Cs2Fe2P3O8F7 [Aea2]; r2SCAN+U; electron DOS mass mde: 18 mₑ; effective density of states at the conduction band edge at 300 K: 2e+21 per cm³; energy offset of the next same-spin conduction band: 0.00 eV; hole effective mass mh*: 11 mₑ; hole density-of-states effective mass: 9.9 mₑ; NV (300 K): 7.8e+20 per cm³
Ce2Te4O11 [C2/c]; r2SCAN+U; electron DOS mass mde: 3.1 mₑ; effective density of states at the conduction band edge at 300 K: 1.4e+20 per cm³; energy offset of the next same-spin conduction band: 0.00 eV; energy distance to the bottom of the conduction band of opposite spin: 0.06 eV; hole density-of-states effective mass: 16 mₑ; NV (300 K): 1.5e+21 per cm³
rhombohedral CdZnTeSe [R3m]; r2SCAN+rVV10; electron DOS mass mde: 0.099 mₑ; effective density of states at the conduction band edge at 300 K: 7.8e+17 per cm³; energy distance from the lowest conduction band to the next: 2.32 eV; hole effective mass mh*: 0.55 mₑ; hole density-of-states effective mass: 1.3 mₑ; NV (300 K): 3.7e+19 per cm³
monoclinic Ca₂YSbO₆ [Pc]; r²SCAN; electron DOS mass mde: 0.52 mₑ; effective density of states at the conduction band edge at 300 K: 9.3e+18 per cm³; energy distance from the lowest conduction band to the next: 0.12 eV; hole effective mass mh*: 5.0 mₑ; hole density-of-states effective mass: 6.6 mₑ; NV (300 K): 4.3e+20 per cm³
monoclinic Sb(SeO₃)F [P2₁/m]; r2SCAN+rVV10; electron DOS mass mde: 2.2 mₑ; effective density of states at the conduction band edge at 300 K: 8.1e+19 per cm³; energy distance from the lowest conduction band to the next: 0.09 eV; hole effective mass mh*: 1.2 mₑ; hole density-of-states effective mass: 3.2 mₑ; NV (300 K): 1.5e+20 per cm³
RbK2PbCl5 [Immm]; r2SCAN+rVV10; electron DOS mass mde: 2.3 mₑ; effective density of states at the conduction band edge at 300 K: 8.8e+19 per cm³; energy distance from the lowest conduction band to the next: 0.56 eV; hole effective mass mh*: 0.63 mₑ; hole density-of-states effective mass: 2.4 mₑ; NV (300 K): 9.3e+19 per cm³
triclinic K₂BiHCl₆ [P1]; r2SCAN+rVV10; electron DOS mass mde: 4.1 mₑ; effective density of states at the conduction band edge at 300 K: 2.1e+20 per cm³; energy distance from the lowest conduction band to the next: 0.47 eV; hole effective mass mh*: 5.8 mₑ; hole density-of-states effective mass: 6.7 mₑ; NV (300 K): 4.3e+20 per cm³
monoclinic Ag₂HgGeSe₃S [Cm]; r2SCAN+rVV10; electron DOS mass mde: 0.11 mₑ; effective density of states at the conduction band edge at 300 K: 8.7e+17 per cm³; energy distance from the lowest conduction band to the next: 2.00 eV; hole effective mass mh*: 0.54 mₑ; hole density-of-states effective mass: 0.89 mₑ; NV (300 K): 2.1e+19 per cm³
tetragonal Ca₁₁(CN₂)₂N₆ [P4₂/mnm]; r²SCAN; electron DOS mass mde: 0.56 mₑ; effective density of states at the conduction band edge at 300 K: 1.1e+19 per cm³; energy distance from the lowest conduction band to the next: 0.33 eV; hole effective mass mh*: 2.1 mₑ; hole density-of-states effective mass: 3.7 mₑ; NV (300 K): 1.8e+20 per cm³
BaGa2Si2O8 [C2/c]; r²SCAN; electron DOS mass mde: 0.47 mₑ; effective density of states at the conduction band edge at 300 K: 8e+18 per cm³; energy distance from the lowest conduction band to the next: 1.43 eV; hole effective mass mh*: 40 mₑ; hole density-of-states effective mass: 15 mₑ; NV (300 K): 1.5e+21 per cm³
monoclinic CsK₂VF₆ [P2₁/c]; r2SCAN+U; electron DOS mass mde: 26 mₑ; effective density of states at the conduction band edge at 300 K: 3.3e+21 per cm³; energy offset of the next same-spin conduction band: 0.00 eV; energy distance to the bottom of the conduction band of opposite spin: 1.24 eV; hole density-of-states effective mass: 22 mₑ; NV (300 K): 2.6e+21 per cm³
trigonal PbLa₂Br₂ [P3̄m1]; r2SCAN+rVV10; electron DOS mass mde: 1.1 mₑ; effective density of states at the conduction band edge at 300 K: 2.8e+19 per cm³; energy distance from the lowest conduction band to the next: 1.26 eV; hole effective mass mh*: 1.3 mₑ; hole density-of-states effective mass: 2.8 mₑ; NV (300 K): 1.2e+20 per cm³
Cs3Br2F [Cmcm]; r2SCAN+rVV10; electron DOS mass mde: 0.46 mₑ; effective density of states at the conduction band edge at 300 K: 7.8e+18 per cm³; energy distance from the lowest conduction band to the next: 0.83 eV; hole effective mass mh*: 2.1 mₑ; hole density-of-states effective mass: 4.9 mₑ; NV (300 K): 2.7e+20 per cm³
monoclinic K₂Pu₂HfSe₆ [C2/m]; r2SCAN+rVV10; electron DOS mass mde: 18 mₑ; effective density of states at the conduction band edge at 300 K: 1.9e+21 per cm³; energy offset of the next same-spin conduction band: 0.00 eV; hole density-of-states effective mass: 19 mₑ; NV (300 K): 2e+21 per cm³; separation of the two highest valence bands in the VBM spin channel: 0.00 eV
orthorhombic Rb₃CuCl₅ [Ibam]; r2SCAN+rVV10; electron DOS mass mde: 14 mₑ; effective density of states at the conduction band edge at 300 K: 1.3e+21 per cm³; energy offset of the next same-spin conduction band: 0.00 eV; energy distance to the bottom of the conduction band of opposite spin: 4.29 eV; hole effective mass mh*: 4.4 mₑ; hole density-of-states effective mass: 3.3 mₑ
cubic IrPTe [P2₁3]; r²SCAN; electron DOS mass mde: 0.70 mₑ; effective density of states at the conduction band edge at 300 K: 1.5e+19 per cm³; energy distance from the lowest conduction band to the next: 0.59 eV; hole effective mass mh*: 0.39 mₑ; hole density-of-states effective mass: 2.1 mₑ; NV (300 K): 7.7e+19 per cm³
rhombohedral Fe₃CrSb₂(PO₄)₆ [R3]; r2SCAN+U; electron DOS mass mde: 21 mₑ; effective density of states at the conduction band edge at 300 K: 2.4e+21 per cm³; energy offset of the next same-spin conduction band: 0.03 eV; energy distance to the bottom of the conduction band of opposite spin: 0.03 eV; hole effective mass mh*: 20 mₑ; hole density-of-states effective mass: 13 mₑ
monoclinic Ca₃Cu₃(AsO₄)₄ [C2]; r²SCAN; electron DOS mass mde: 6.6 mₑ; effective density of states at the conduction band edge at 300 K: 4.3e+20 per cm³; energy offset of the next same-spin conduction band: 0.00 eV; energy distance to the bottom of the conduction band of opposite spin: 0.03 eV; hole effective mass mh*: 5.7 mₑ; hole density-of-states effective mass: 7.8 mₑ
monoclinic KNa₃Ag₂P₂ [Pm]; r²SCAN; electron DOS mass mde: 0.35 mₑ; effective density of states at the conduction band edge at 300 K: 5.3e+18 per cm³; energy distance from the lowest conduction band to the next: 0.46 eV; hole effective mass mh*: 1.0 mₑ; hole density-of-states effective mass: 1.4 mₑ; NV (300 K): 4.3e+19 per cm³
SrGa4O7 [C2/c]; r²SCAN; electron DOS mass mde: 0.37 mₑ; effective density of states at the conduction band edge at 300 K: 5.7e+18 per cm³; energy distance from the lowest conduction band to the next: 2.64 eV; hole effective mass mh*: 2.9 mₑ; hole density-of-states effective mass: 6.9 mₑ; NV (300 K): 4.5e+20 per cm³
monoclinic FeAu₃O₆ [C2/m]; r2SCAN+U; electron DOS mass mde: 2.3 mₑ; effective density of states at the conduction band edge at 300 K: 8.7e+19 per cm³; energy offset of the next same-spin conduction band: 0.30 eV; hole effective mass mh*: 2.8 mₑ; hole density-of-states effective mass: 3.2 mₑ; NV (300 K): 1.4e+20 per cm³
trigonal FrFeCr₂O₈ [P3̄]; r2SCAN+U; electron DOS mass mde: 5.7 mₑ; effective density of states at the conduction band edge at 300 K: 3.4e+20 per cm³; energy offset of the next same-spin conduction band: 0.11 eV; hole effective mass mh*: 7.2 mₑ; hole density-of-states effective mass: 7.6 mₑ; NV (300 K): 5.3e+20 per cm³
TlVAsI6 [P312]; r2SCAN+U+rVV10; electron DOS mass mde: 3.1 mₑ; effective density of states at the conduction band edge at 300 K: 1.4e+20 per cm³; energy offset of the next same-spin conduction band: 0.00 eV; hole effective mass mh*: 6.8 mₑ; hole density-of-states effective mass: 7.2 mₑ; NV (300 K): 4.9e+20 per cm³
WTeSe [P-3m1]; r2SCAN+rVV10; electron DOS mass mde: 1.5 mₑ; effective density of states at the conduction band edge at 300 K: 4.8e+19 per cm³; energy distance from the lowest conduction band to the next: 0.00 eV; hole effective mass mh*: 0.83 mₑ; hole density-of-states effective mass: 1.3 mₑ; NV (300 K): 3.9e+19 per cm³
monoclinic NaCuRe₂O₈ [C2/m]; r²SCAN; electron DOS mass mde: 7.4 mₑ; effective density of states at the conduction band edge at 300 K: 5.1e+20 per cm³; energy distance from the lowest conduction band to the next: 0.08 eV; hole effective mass mh*: 3.5 mₑ; hole density-of-states effective mass: 13 mₑ; NV (300 K): 1.2e+21 per cm³
C7H8ClN3O4S2 [P21]; r2SCAN+rVV10; electron DOS mass mde: 12 mₑ; effective density of states at the conduction band edge at 300 K: 9.9e+20 per cm³; energy distance from the lowest conduction band to the next: 0.00 eV; hole effective mass mh*: 15 mₑ; hole density-of-states effective mass: 18 mₑ; NV (300 K): 2e+21 per cm³
orthorhombic Li₂FeBr₄ [Cmmm]; r2SCAN+U; electron DOS mass mde: 10 mₑ; effective density of states at the conduction band edge at 300 K: 8.5e+20 per cm³; energy offset of the next same-spin conduction band: 0.00 eV; hole effective mass mh*: 8.9 mₑ; hole density-of-states effective mass: 12 mₑ; NV (300 K): 1.1e+21 per cm³
tetragonal SrCa₃Se₄ [P4/mmm]; r2SCAN+rVV10; electron DOS mass mde: 0.93 mₑ; effective density of states at the conduction band edge at 300 K: 2.3e+19 per cm³; energy distance from the lowest conduction band to the next: 0.00 eV; hole effective mass mh*: 0.77 mₑ; hole density-of-states effective mass: 1.4 mₑ; NV (300 K): 4.2e+19 per cm³
CsRb2TeF [P4/mmm]; r2SCAN+rVV10; electron DOS mass mde: 0.30 mₑ; effective density of states at the conduction band edge at 300 K: 4.2e+18 per cm³; energy distance from the lowest conduction band to the next: 0.19 eV; hole effective mass mh*: 1.1 mₑ; hole density-of-states effective mass: 1.9 mₑ; NV (300 K): 6.5e+19 per cm³
C4H6N6O5 [P21]; r2SCAN+rVV10; electron DOS mass mde: 22 mₑ; effective density of states at the conduction band edge at 300 K: 2.7e+21 per cm³; energy distance from the lowest conduction band to the next: 0.00 eV; hole effective mass mh*: 6.2 mₑ; hole density-of-states effective mass: 4.6 mₑ; NV (300 K): 2.5e+20 per cm³
Li2Fe3VO8 [R-3m]; r2SCAN+U; electron DOS mass mde: 14 mₑ; effective density of states at the conduction band edge at 300 K: 1.4e+21 per cm³; energy offset of the next same-spin conduction band: 0.00 eV; hole effective mass mh*: 1.8 mₑ; hole density-of-states effective mass: 1.9 mₑ; NV (300 K): 6.5e+19 per cm³
tetragonal AgBiOSe [P4/nmm]; r²SCAN; electron DOS mass mde: 0.21 mₑ; effective density of states at the conduction band edge at 300 K: 2.4e+18 per cm³; energy distance from the lowest conduction band to the next: 0.30 eV; hole effective mass mh*: 0.58 mₑ; hole density-of-states effective mass: 2.1 mₑ; NV (300 K): 7.6e+19 per cm³